hexagonal hafnium aluminum carbide Hf<sub>3</sub>Al<sub>3</sub>C<sub>5</sub> (No. 194); PBEsol; volume of the unit cell: 258.2 Å³; number of formula units Z: 2
monoclinic C<sub>18</sub>H<sub>12</sub>Cl<sub>4</sub> (No. 14); r2SCAN+rVV10; volume of the unit cell: 763.0 Å³; number of atoms in the cell: 68
Mg5HgO6 (Cmmm); PBEsol; volume of the unit cell: 251.8 Å³; number of atoms in the cell: 24
ZnSnP2 (Pmn21); LDA; volume of the unit cell: 174.9 Å³; number of formula units Z: 2
rhombohedral manganese iron chromium oxide Mn<sub>2</sub>FeCr<sub>3</sub>O<sub>8</sub> (No. 166); r2SCAN+U; volume of the unit cell (hexagonal axes, Z = 3): 455.7 Å³; volume per atom: 10.85 Å³
monoclinic As1 Ga6 Sb5 (No. 8); PBEsol; volume of the unit cell (Z = 2): 661.0 Å³
monoclinic lanthanum yttrium arsenide LaY<sub>5</sub>As<sub>6</sub> (No. 12); SevenNet-0 (machine-learned potential); volume of the unit cell (24 atoms): 615.8 Å³
rhombohedral ordered Cd<sub>0.5</sub>Zn<sub>0.5</sub>SnO<sub>3</sub> (No. 146); MACE-MPA-0 (machine-learned potential); volume of the unit cell (hexagonal axes, 30 atoms): 379.7 Å³
Co4Pd3Ni (Amm2); EAM (force field); volume of the unit cell (16 atoms): 203.5 Å³
scheelite-type LiLuF<sub>4</sub>; r2SCANh; volume of the unit cell (Z = 4): 273.1 Å³; volume per atom: 11.38 Å³
orthorhombic Ge1 Mo1 O4 (No. 65); r2SCAN+U; volume of the unit cell (12 atoms): 124.6 Å³
orthorhombic platinum silicide Pt<sub>2</sub>Si (No. 58); PBEsol; volume of the unit cell (6 atoms): 89.37 Å³